Calculated properties

When Cu6SnSi (Pmm2) is calculated with AM05, the unit cell volume is 101.9 Å³ and the number of formula units Z is 1.
We ran r2SCAN on V7Ga (I4/mmm) and found that its unit-cell volume is 218.7 Å³, its number of atoms in the cell is 16 and its volume per atom is 13.67 Å³.